Computed values

Be31ZnO32 in I-4m2, no. 119 was studied in r2SCAN, where its unit cell volume (128 atoms) equals 892.2 Å³. As8S14 in P-1, no. 2 was studied in r2SCAN+D4, where its volume of the unit cell equals 619.5 Å³ and its number of atoms in the cell equals 22. Within r2SCAN, NbAs in R3m, no. 160 is found to have a volume of the conventional unit cell (hexagonal axes) of 214.1 Å³ and a number of atoms in the cell of 12. Within r2SCAN, Nb4PtSr23O32 in Pm, no. 6 is found to have a volume of the unit cell of 1036 Å³, a number of atoms in the cell of 60 and a volume per atom of 17.27 Å³. Within PET-OMAD-S (machine-learned potential), Cd3ZnO4 in Pm-3m, no. 221 is found to have a conventional cell volume (8 atoms) of 98.25 Å³ and a volume per atom of 12.28 Å³. RuUB4 in Cmmm, no. 65 was studied in r2SCAN, where its unit cell volume (Z = 4) equals 240.1 Å³. NpIn2SrBr8 in P2/m, no. 10 was studied in r2SCAN+rVV10, where its cell volume equals 447.2 Å³ and its number of formula units Z equals 1. S in Pm-3m was studied in PBE, where its volume of the unit cell equals 17.40 Å³, its number of atoms in the cell equals 1 and its volume per atom equals 17.40 Å³. Within r2SCAN, BiLaBa2O6 in C2/m, no. 12 is found to have a volume of the unit cell (Z = 2) of 341.0 Å³. Within LDA, Al4PSb2As in Pmm2, no. 25 is found to have a cell volume (8 atoms) of 196.7 Å³. Within r2SCAN, Ga4SiGeO2 in C2, no. 5 is found to have a unit cell volume of 268.8 Å³ and a number of formula units Z of 2. LaNi4Ga in P-6m2 was studied in PBEsol, where its volume of the unit cell (Z = 1) equals 86.92 Å³. Sc13Ge16 in Cmmm, no. 65 was studied in r2SCAN, where its cell volume V (Z = 4) equals 2265 Å³. ZnMgSr4N4 in Cmmm, no. 65 was studied in PBEsol (remark: doubtful: it relaxed to a cell whose proportions differ from the given one's by over 8%), where its unit cell volume (20 atoms) equals 383.3 Å³. Within r2SCAN, Al3In2P5 in R3m, no. 160 is found to have a volume of the conventional unit cell (hexagonal axes) of 674.6 Å³ and a number of atoms in the cell of 30. NiSbTe3 in C2/m, no. 12 was studied in r2SCAN+rVV10, where its conventional cell volume equals 534.2 Å³ and its number of formula units Z equals 4. Within PBEsol, SnZrPb2O6 in Amm2, no. 38 is found to have a unit cell volume (Z = 2) of 282.5 Å³ and a volume per atom of 14.12 Å³. CuFr4Si2O7 in P-1, no. 2 was studied in r2SCAN, where its conventional cell volume (14 atoms) equals 305.2 Å³. Ca2CdNiO6 in P4/mmm was studied in PET-OMat-S (machine-learned potential), where its unit cell volume equals 129.3 Å³ and its number of formula units Z equals 1. Within r2SCAN, rocksalt NaBr is found to have a unit cell volume of 208.6 Å³ and a number of formula units Z of 4. Within r2SCAN+rVV10, C18H34Ge4S2 in P-1, no. 2 is found to have a unit-cell volume of 625.2 Å³ and a number of formula units Z of 1. In4Ag in C2/m, no. 12 was studied in PBEsol, where its unit cell volume (Z = 2) equals 232.6 Å³ and its volume per atom equals 23.26 Å³. VBiPb2O6 in Pnma, no. 62 was studied in r2SCAN, where its cell volume V (40 atoms) equals 694.0 Å³ and its volume per atom equals 17.35 Å³. Within PBEsol, Zr2Si in P4/nmm, no. 129 is found to have a unit cell volume of 113.9 Å³ and a number of atoms in the cell of 6.